First-principles data

- SrSbF5 in Pbcm: r2SCAN meta-GGA net magnetic moment 0.00 μB/formula unit
- Fe2Mn2Pd3 in R3m: DFT (PBEsol) (remark: not the ground state) magnetic moment per formula unit 13.56 μB
- Te2Se in P63mc: r²SCAN+rVV10 total magnetic moment 0.00 μB per formula unit
- C15 ScNi2: DFT-LDA total spin moment per formula unit 0.00 μB
- Ru8PdZn7Sb8 in Fm-3m: r²SCAN+rVV10 magnetic moment per formula unit 0.00 μB
- MgCoS2 in R3m: r2SCAN meta-GGA magnetic moment 0.00 μB per formula unit
- Sc2VTe5 in C2/m: r²SCAN+rVV10 total magnetic moment 0.00 μB per formula unit
- Ti3PdAg2 in P4/mmm: DFT-LDA total magnetic moment per formula unit 0.00 μB
- Ti6ReO14 in P-421m: r2SCAN meta-GGA magnetic moment per formula unit 0.00 μB
- NaBeP in P63/mmc: r²SCAN+rVV10 magnetic moment 0.00 μB/formula unit
- ZrWSi in Pnma: DFT (PBEsol) magnetic moment per formula unit 0.00 μB
- Cs3Sb2F9 in P-3m1: r²SCAN+rVV10 total spin moment per formula unit 0.00 μB
- MnNiP in F-43m: DFT (PBE) total magnetic moment 4.00 μB per formula unit
- Ti4PdCu in Cmmm: r2SCAN meta-GGA total magnetic moment 0.00 μB per formula unit
- Cs2KMoBr4Cl2 in I4/mmm: HSE06 hybrid DFT (remark: another spin order may be lower) net magnetic moment 3.0 μB per formula unit
- Sr3MoO6 in P-31c: r2SCAN meta-GGA total magnetic moment 0.00 μB per formula unit